Q: What does r²SCAN+rVV10 shifted to the HSE06 gap give for K3AuSe2 [R-3c]?
A: The n∞ is 1.98, the ion-clamped dielectric constant is 3.91, the refractive index at 589 nm is 2.08, the birefringence Δn at long wavelengths is 0.371, the birefringence at 589 nm is 0.449 and the Abbe's number is 13.

Q: What does r²SCAN shifted to the HSE06 gap give for AgZn2WO6 [P21/c]?
A: The n∞ is 2.74, the ion-clamped dielectric constant is 7.52, the refractive index at 589 nm is 2.49, the birefringence Δn at long wavelengths is 0.668, the birefringence at 589 nm is 0.975 and the direct optical absorption onset E_onset at 1 μm⁻¹ is 1.73 eV.

Task: estimate the r²SCAN+rVV10 shifted to the HSE06 gap result for K2CaGeCl6 [R3].
Answer: n∞ 1.79, ion-clamped dielectric constant 3.20, refractive index at 589 nm 1.83, birefringence Δn at long wavelengths 0.019, birefringence at 589 nm 0.020 and Abbe's number 25

Q: What does r²SCAN shifted to the HSE06 gap give for NaLa2PaO6 [R3]?
A: The n∞ is 1.91, the ion-clamped dielectric constant is 3.65, the refractive index at 589 nm is 1.94, the birefringence Δn at long wavelengths is 0.030, the birefringence at 589 nm is 0.031 and the Abbe's number is 41.

Task: estimate the r²SCAN shifted to the HSE06 gap + spin-orbit coupling result for NaPbYF6 [P4_2nm].
Answer: n∞ 1.54, ion-clamped dielectric constant 2.38, refractive index at 589 nm 1.56, birefringence Δn at long wavelengths 0.033, birefringence at 589 nm 0.034 and Abbe's number 43

Task: estimate the r²SCAN+U shifted to the HSE06 gap result for CrPaRuO6 [P-31c].
Answer: n∞ 2.79, ion-clamped dielectric constant 7.78, birefringence Δn at long wavelengths 0.116, birefringence at 589 nm 0.725 and direct optical absorption onset E_onset at 1 μm⁻¹ 1.69 eV

Task: estimate the r²SCAN+rVV10 shifted to the HSE06 gap result for Cs6US6 [R-3].
Answer: n∞ 2.10, ion-clamped dielectric constant 4.43, refractive index at 589 nm 2.27, birefringence Δn at long wavelengths 0.033, birefringence at 589 nm 0.054 and direct optical absorption onset E_onset at 1 μm⁻¹ 2.75 eV

Task: estimate the r²SCAN shifted to the HSE06 gap result for LuZn3N3 [P6_3/mmc].
Answer: n∞ 2.56, ion-clamped dielectric constant 6.57, refractive index at 589 nm 2.72, birefringence Δn at long wavelengths 0.018, birefringence at 589 nm 0.009 and direct optical absorption onset E_onset at 1 μm⁻¹ 1.72 eV

Q: What does r²SCAN+U shifted to the HSE06 gap give for YbFeTeO6 [P-31c]?
A: The n∞ is 1.88, the ion-clamped dielectric constant is 3.54, the refractive index at 589 nm is 1.91, the birefringence Δn at long wavelengths is 0.047, the birefringence at 589 nm is 0.044 and the Abbe's number is 35.

Task: estimate the r²SCAN shifted to the HSE06 gap result for Tb3InS6 [Pnnm].
Answer: n∞ 2.67, ion-clamped dielectric constant 7.13, refractive index at 589 nm 2.90, birefringence Δn at long wavelengths 0.078, birefringence at 589 nm 0.140 and direct optical absorption onset E_onset at 1 μm⁻¹ 2.40 eV

Q: What does r²SCAN+rVV10 shifted to the HSE06 gap give for CuAuCl4 [C2/c]?
A: The n∞ is 2.55, the ion-clamped dielectric constant is 6.52, the refractive index at 589 nm is 1.25, the birefringence Δn at long wavelengths is 0.557, the birefringence at 589 nm is 1.076 and the direct optical absorption onset E_onset at 1 μm⁻¹ is 1.51 eV.

Q: What does r²SCAN+rVV10 shifted to the HSE06 gap give for C12H11ClN4O [P-1]?
A: The n∞ is 1.84, the ion-clamped dielectric constant is 3.40, the refractive index at 589 nm is 1.91, the birefringence Δn at long wavelengths is 0.400, the birefringence at 589 nm is 0.484 and the Abbe's number is 15.